Calculated properties

crystal	space group	theory	calculated minimum direct energy gap [eV]	calculated electronic band gap Eg with SOC included [eV]	calculated Eg^dir (with SOC) [eV]
BaBi₂O₄	R3̄m, #166	HSE06	3.58	3.01	3.42